Computed values

- Li2BeH4 (space group I-42m): r2SCAN principal component of the electric field gradient at the lithium site 0.082 ×10²¹ V/m², lithium electric field gradient (EFG) asymmetry parameter 0.00, magnitude of e²qQ/h at the Li site 0.080 MHz, highest-frequency Li NQR line 0.040 MHz, principal component of the electric field gradient at the beryllium site 0.06 ×10²¹ V/m², beryllium electric field gradient (EFG) asymmetry parameter 0.00
- CaCrP2O7 (space group P-1): r2SCAN+U principal component of the electric field gradient at the calcium site 4.04 ×10²¹ V/m², calcium electric field gradient (EFG) asymmetry parameter 0.11, magnitude of e²qQ/h at the Ca site 3.99 MHz, highest-frequency Ca NQR line 0.853 MHz, principal component of the electric field gradient at the chromium site -1.33 ×10²¹ V/m², chromium electric field gradient (EFG) asymmetry parameter 0.58
- Zr$_2$CoRh (space group Pmn2$_1$): r2SCAN principal component of the electric field gradient at the cobalt site 2.74 ×10²¹ V/m², cobalt electric field gradient (EFG) asymmetry parameter 0.53, magnitude of e²qQ/h at the Co site 27.8 MHz, highest-frequency Co NQR line 5.79 MHz, principal component of the electric field gradient at the rhodium site -6.08 ×10²¹ V/m², rhodium electric field gradient (EFG) asymmetry parameter 0.63
- MnHf$_3$Te$_8$ (space group R$\bar{3}$m): r2SCAN+rVV10 principal component of the electric field gradient at the manganese site -1.65 ×10²¹ V/m², manganese electric field gradient (EFG) asymmetry parameter 0.00, magnitude of e²qQ/h at the Mn site 13.2 MHz, highest-frequency Mn NQR line 3.95 MHz, principal component of the electric field gradient at the hafnium site -9.34 ×10²¹ V/m², hafnium electric field gradient (EFG) asymmetry parameter 0.38
- Y$_3$N$_2$S (space group P$\bar{3}$m1): r2SCAN principal component of the electric field gradient at the nitrogen site 0.32 ×10²¹ V/m², nitrogen electric field gradient (EFG) asymmetry parameter 0.00, magnitude of e²qQ/h at the N site 0.157 MHz, highest-frequency N NQR line 0.118 MHz, principal component of the electric field gradient at the sulfur site 2.24 ×10²¹ V/m², sulfur electric field gradient (EFG) asymmetry parameter 0.00
- Zr2CuAl4 (space group Cmcm): r2SCAN principal component of the electric field gradient at the copper site 4.45 ×10²¹ V/m², copper electric field gradient (EFG) asymmetry parameter 0.62, magnitude of e²qQ/h at the Cu site 23.7 MHz, highest-frequency Cu NQR line 12.6 MHz
- La$_3$Zn$_2$In (space group Cmmm): r2SCAN principal component of the electric field gradient at the zinc site -0.40 ×10²¹ V/m², zinc electric field gradient (EFG) asymmetry parameter 0.67, magnitude of e²qQ/h at the Zn site 1.19 MHz, highest-frequency Zn NQR line 0.333 MHz, principal component of the electric field gradient at the indium site -3.81 ×10²¹ V/m², indium electric field gradient (EFG) asymmetry parameter 0.82
- Rb$_2$NaIrO$_6$ (space group Fm$\bar{3}$m): r2SCAN principal component of the electric field gradient at the rubidium site 0.00 ×10²¹ V/m², principal component of the electric field gradient at the sodium site 0.00 ×10²¹ V/m², principal component of the electric field gradient at the iridium site 0.00 ×10²¹ V/m², principal component of the electric field gradient at the oxygen site 3.76 ×10²¹ V/m², oxygen electric field gradient (EFG) asymmetry parameter 0.00, magnitude of e²qQ/h at the O site 2.33 MHz
- SnBiSb$_2$ (space group P4/mmm): r2SCAN+rVV10 principal component of the electric field gradient at the bismuth site 0.58 ×10²¹ V/m², bismuth electric field gradient (EFG) asymmetry parameter 0.00, magnitude of e²qQ/h at the Bi site 5.89 MHz, highest-frequency Bi NQR line 0.981 MHz
- Ca2CrNb2O8 (space group P-1): r2SCAN+U principal component of the electric field gradient at the chromium site 2.33 ×10²¹ V/m², chromium electric field gradient (EFG) asymmetry parameter 0.82, magnitude of e²qQ/h at the Cr site 8.46 MHz, highest-frequency Cr NQR line 4.68 MHz
- LaFeNi$_2$ (space group P6$_3$/mmc): r2SCAN principal component of the electric field gradient at the nickel site 5.34 ×10²¹ V/m², nickel electric field gradient (EFG) asymmetry parameter 0.00, magnitude of e²qQ/h at the Ni site 20.9 MHz, highest-frequency Ni NQR line 10.5 MHz
- CaTiN2 (space group Pmmn): r2SCAN principal component of the electric field gradient at the calcium site -0.64 ×10²¹ V/m², calcium electric field gradient (EFG) asymmetry parameter 0.12, magnitude of e²qQ/h at the Ca site 0.630 MHz, highest-frequency Ca NQR line 0.135 MHz, principal component of the electric field gradient at the titanium site 1.76 ×10²¹ V/m², titanium electric field gradient (EFG) asymmetry parameter 0.68
- Zr$_5$Si$_2$Sb (space group I4/mcm): r2SCAN principal component of the electric field gradient at the silicon site 2.92 ×10²¹ V/m², silicon electric field gradient (EFG) asymmetry parameter 0.31, principal component of the electric field gradient at the antimony site 7.00 ×10²¹ V/m², antimony electric field gradient (EFG) asymmetry parameter 0.00, magnitude of e²qQ/h at the Sb site 91.9 MHz, highest-frequency Sb NQR line 27.6 MHz
- La$_2$MgCoAl (space group P4/mmm): r2SCAN principal component of the electric field gradient at the lanthanum site -6.57 ×10²¹ V/m², lanthanum electric field gradient (EFG) asymmetry parameter 0.88, magnitude of e²qQ/h at the La site 32.7 MHz, highest-frequency La NQR line 6.43 MHz, principal component of the electric field gradient at the magnesium site -0.87 ×10²¹ V/m², magnesium electric field gradient (EFG) asymmetry parameter 0.00
- CoCr(PO4)2 (space group P21/m): r2SCAN+U principal component of the electric field gradient at the cobalt site 9.74 ×10²¹ V/m², cobalt electric field gradient (EFG) asymmetry parameter 0.15, magnitude of e²qQ/h at the Co site 98.9 MHz, highest-frequency Co NQR line 21.1 MHz, principal component of the electric field gradient at the chromium site -3.98 ×10²¹ V/m², chromium electric field gradient (EFG) asymmetry parameter 0.25
- LiY6In5 (space group Cmmm): r2SCAN principal component of the electric field gradient at the lithium site 0.02 ×10²¹ V/m²
- Tb$_6$FeSb$_2$ (space group P$\bar{6}$2m): r2SCAN+rVV10 principal component of the electric field gradient at the iron site -1.19 ×10²¹ V/m², iron electric field gradient (EFG) asymmetry parameter 0.00, principal component of the electric field gradient at the antimony site -2.01 ×10²¹ V/m², antimony electric field gradient (EFG) asymmetry parameter 0.00, magnitude of e²qQ/h at the Sb site 26.4 MHz, highest-frequency Sb NQR line 7.92 MHz
- Y$_3$Rh$_2$Sn$_4$ (space group C2/m): r2SCAN principal component of the electric field gradient at the rhodium site -4.33 ×10²¹ V/m², rhodium electric field gradient (EFG) asymmetry parameter 0.99
- YCo (space group Pnma): r2SCAN principal component of the electric field gradient at the yttrium site -7.66 ×10²¹ V/m², yttrium electric field gradient (EFG) asymmetry parameter 0.34, principal component of the electric field gradient at the cobalt site -3.84 ×10²¹ V/m², cobalt electric field gradient (EFG) asymmetry parameter 0.17, magnitude of e²qQ/h at the Co site 39.0 MHz, highest-frequency Co NQR line 8.34 MHz
- HfZrCSe (space group P-3m1): r2SCAN principal component of the electric field gradient at the hafnium site 4.08 ×10²¹ V/m², hafnium electric field gradient (EFG) asymmetry parameter 0.00, magnitude of e²qQ/h at the Hf site 332 MHz, highest-frequency Hf NQR line 71.2 MHz, principal component of the electric field gradient at the zirconium site 2.18 ×10²¹ V/m², zirconium electric field gradient (EFG) asymmetry parameter 0.00
- C10H10CdCl2N2 (space group P21/c): r2SCAN+rVV10 principal component of the electric field gradient at the nitrogen site -7.21 ×10²¹ V/m², nitrogen electric field gradient (EFG) asymmetry parameter 0.25, magnitude of e²qQ/h at the N site 3.56 MHz, highest-frequency N NQR line 2.89 MHz, principal component of the electric field gradient at the cadmium site -7.60 ×10²¹ V/m², cadmium electric field gradient (EFG) asymmetry parameter 0.05
- Y$_4$CoGa$_{12}$ (space group Im$\bar{3}$m): r2SCAN principal component of the electric field gradient at the yttrium site 3.58 ×10²¹ V/m², yttrium electric field gradient (EFG) asymmetry parameter 0.00, principal component of the electric field gradient at the cobalt site 0.00 ×10²¹ V/m²
- Na$_3$Fe$_2$Se$_4$ (space group Pnma): r2SCAN principal component of the electric field gradient at the iron site 8.44 ×10²¹ V/m², iron electric field gradient (EFG) asymmetry parameter 0.21
- CrMoSiO$_6$ (space group P4$_2$nm): r2SCAN+U principal component of the electric field gradient at the chromium site -1.85 ×10²¹ V/m², chromium electric field gradient (EFG) asymmetry parameter 0.28, magnitude of e²qQ/h at the Cr site 6.69 MHz, highest-frequency Cr NQR line 3.39 MHz, principal component of the electric field gradient at the molybdenum site 11.6 ×10²¹ V/m², molybdenum electric field gradient (EFG) asymmetry parameter 0.40